Compound	Space group	Case	Theory	Remark	Result	experiment
Ta4MoFe	P4/mmm	-	r2SCAN	-	net magnetic moment μ 0.0 μB per atom	-
tetragonal nickel copper silver nitride Ni2CuAgN	P4/mmm, no. 123	-	r2SCAN	-	plasma frequency 3.32 eV; rms Fermi velocity ⟨v_F²⟩^(1/2) 3.20 ×10⁵ m/s; ρ_0 × λ 15.2 ×10⁻¹⁶ Ω m²; minimum unscreened plasma frequency 2.32 eV; plasma frequency along the direction where it is highest 3.72 eV; product of bulk resistivity and mean free path (ρ_0λ) along the optimal axis 12.2 ×10⁻¹⁶ Ω m²	-
cubic Hf3GeO8	P-43m, no. 215	conduction electrons	r²SCAN + spin-orbit coupling	-	Seebeck coefficient α for a doping density of 1e+18/cm³ at 300 K -617 uV/K; Seebeck coefficient α for a doping density of 1e+19/cm³ at 300 K -419 uV/K; Seebeck coefficient α for a doping density of 1e+20/cm³ at 300 K -228 uV/K; Seebeck coefficient α for a doping density of 1e+21/cm³ at 300 K -78 uV/K	-
trirutile zinc tantalate	-	(001) surface plane, 4.6 Å film	r2SCAN	-	surface EA 7.0 eV	-
a-SiH (atomic ratio Si:H = 90:10, density 2.313 g/cm³)	-	-	r²SCAN+rVV10	a learned potential made the glass; this method failed its lab check; its conductivities tend to be low	κ_AF(600 K) 0.756 W/mK	-
monoclinic potassium manganese chromium telluride K2MnCr2Te6	C2/m, no. 12	-	r²SCAN+rVV10	-	per-atom electron population of the occupied K(3p) states 6.0; occupied K 3p band centre relative to E_F -14.94 eV; per-atom electron population of the occupied Mn(3d) states 5.5; occupied Mn 3d band centre relative to E_F -3.80 eV; per-atom electron population of the occupied Cr(3d) states 4.8; occupied Cr 3d band centre relative to E_F -2.38 eV	-
Y3RuIn5	P-62m	-	r2SCAN	-	yttrium electric field gradient (V_zz) 2.57 ×10²¹ V/m²; EFG asymmetry parameter η at the Y site 0.63; ruthenium electric field gradient (V_zz) -2.53 ×10²¹ V/m²; EFG asymmetry parameter η at the Ru site 0.00; abs(C_Q) for Ru 28.1 MHz; highest Ru NQR frequency 8.43 MHz	-
monoclinic C14H15N5O6	Pc, no. 7	-	r²SCAN+rVV10	-	electron effective mass along [010] 2.3 m0; effective mass of electrons along the crystallographic c axis 3.2 m0	-
rhombohedral rubidium plutonium iodide Rb6PuI8	R-3, no. 148	-	r²SCAN+U	-	formation energy per atom -1.7 eV per atom	-
tetragonal lanthanum rhodium gold germanide La2Rh4AuGe3	P-4m2, no. 115	-	r2SCAN	-	per-atom electron population of the occupied La(5d) states 2.0; occupied La 5d band centre relative to E_F -2.78 eV; per-atom electron population of the occupied La(4f) states 0.2; occupied La 4f band centre relative to E_F -1.90 eV; per-atom electron population of the occupied Rh(4d) states 8.4; occupied Rh 4d band centre relative to E_F -2.61 eV	-
orthorhombic hafnium cobalt silicide HfCoSi3	Cmmm, no. 65	(010) surface plane, 10.2 Å film	PBEsol	-	γ_surf 2.2 J m-2	-
hexagonal Ti(0001) on top of orthorhombic Ca2SiO4(010)	-	-	r²SCAN+rVV10	-	smallest cross-interface atomic separation 1.99 angstrom; dipole potential step across the interface 3.27 eV	-
K2LiNbO4	P21/c	-	r2SCAN	-	abs(C_Q) for Nb 41.1 MHz; highest Nb NQR frequency 6.70 MHz	-
tetragonal Sr-Au-In-Sn compound Sr2Au4InSn3	P-4m2, no. 115	-	r2SCAN	-	strontium 4d density of states at the Fermi energy per eV per strontium atom 0.40; gold 5d density of states at the Fermi energy per eV per gold atom 0.10; indium 5s density of states at the Fermi energy per eV per indium atom 0.11; indium 5p density of states at the Fermi energy per eV per indium atom 0.42; tin 5s density of states at the Fermi energy per eV per tin atom 0.054; tin 5p density of states at the Fermi energy per eV per tin atom 0.50	-
monoclinic Al2Ge2O7	C2/c, no. 15	antimony on the germanium site	r²SCAN with HSE06 band edges	-	spectral width of the emission at T = 300 K (h⁺ capture, initial q = 0) 0.80 eV	-
ZrCu2Zn	Fm-3m	-	r2SCAN	metallic, and in good metals electrons carry most of the heat	electronic thermal conductivity κ_e at 300 K estimated using the Wiedemann-Franz law 36 W/mK; Pugh's ductility index (B/G) 2.77; longitudinal elastic wave velocity (v_l) 5.02 km/s; shear-wave speed c_s 2.48 km/s; average elastic wave velocity v_m 2.78 km/s; Θ_D 339 K; minimal lattice thermal conductivity (k_min) 0.93 W/mK	-
Fm-3m Pd(111) on R-3 ZnGeO3(0001)	-	-	r²SCAN+rVV10	this method failed a lab check: work of separation	work of separation (WoS) 1.49 J m-2	-
niobium germanium carbide MAX phase	-	-	r2SCAN	-	density 7.82 g cm⁻³; energy relative to the most stable decomposition products -5 meV per atom; cohesion energy 6.69 eV per atom; D(E_F) 0.33 per eV per atom	density 7.7 g/cm³ (theoretical density from lattice parameters)
tetragonal Hf-Fe-Zn compound Hf2FeZn	P4/mmm, no. 123	-	r2SCAN	-	hafnium electric field gradient (V_zz) 12.4 ×10²¹ V/m²; EFG asymmetry parameter η at the Hf site 0.73; abs(C_Q) for Hf 1014 MHz; highest Hf NQR frequency 205 MHz; iron electric field gradient (V_zz) -0.38 ×10²¹ V/m²; EFG asymmetry parameter η at the Fe site 0.00	-
rhombohedral ordered In0.5Ga0.5O	R-3m, no. 166	-	r2SCAN	-	net magnetic moment μ 0.0 μB per atom	-
orthorhombic ordered Ta0.75Nb0.25P	Imm2, no. 44	neutral missing niobium atom, 32-atom cell	PBEsol	-	DOS within ~0.4 eV of E_F 0.374 states/eV per atom	-
monoclinic Ag-Cu-In compound AgCu2In5	Cm, no. 8	-	HSE12	-	V/N 21 Å^3/atom	-
α-calcium difluoride	-	holes	r²SCAN + spin-orbit coupling	-	highest power factor normalised by the relaxation time at 300 K 38 ×10¹⁰ W/(m K² s); highest power factor normalised by the relaxation time at 600 K 76 ×10¹⁰ W/(m K² s); highest power factor normalised by the relaxation time at 900 K 99 ×10¹⁰ W/(m K² s)	-
tetragonal Mn-Fe compound Mn2Fe3	P4/mmm, no. 123	-	r2SCAN	-	net magnetic moment μ 0.5 μB per atom	-
MnPdAuAl	F-43m	-	r2SCAN	-	manganese 3d density of states at the Fermi energy per eV per manganese atom 0.35; palladium 4d density of states at the Fermi energy per eV per palladium atom 0.22; gold 5d density of states at the Fermi energy per eV per gold atom 0.091; aluminum 3p density of states at the Fermi energy per eV per aluminum atom 0.41	-
rhombohedral ordered Al0.5Ga0.5N	R-3m, no. 166	-	PBEsol	-	calculated smallest valence-to-conduction band gap at the same k-point 2.790 eV	-
tetragonal V-Co-Ga compound VCo2Ga3	P4/mmm, no. 123	-	r2SCAN	-	unscreened plasma energy of the conduction electrons 2.83 eV; minimum unscreened plasma energy over polarizations 2.21 eV; lowest plasmon excitation energy 17.45 eV; plasmonic quality factor −ε_1/ε_2 at 633 nm 0.17; total solar absorptance of an opaque surface 43 %; visible light transmittance of a 10 nm film 23 %	-
Zn4SeS3	P-43m	-	r2SCAN	-	V/N 20 Å^3/atom	-
MgMnO3 ilmenite	-	start: r²SCAN	spin-polarised G₀W₀@r²SCAN	-	G0W0 quasiparticle energy of the lowest unoccupied d level measured from E_C (r2SCAN start) 0.00 eV	-
TaV5Sn2	P-4m2	-	r²SCAN + spin-orbit coupling	-	m_orb(Ta) for M ∥ c -0.008 Bohr magnetons; orbital magnetic moment of tantalum with spins along [1 −1 0] -0.012 Bohr magnetons	-
orthorhombic strontium scandate	Pnma, no. 62	-	r²SCAN + spin-orbit coupling	-	valence-band spin splitting 0.00 meV; valence-band spin-splitting coefficient α 0.00 eV Å; spin-splitting energy ΔE (CB) 0.00 meV; CB spin-splitting coefficient α 0.00 eV Å	-
MgZnW2N4	P-3m1	-	r2SCAN	-	electron effective mass m* 0.65 m0	-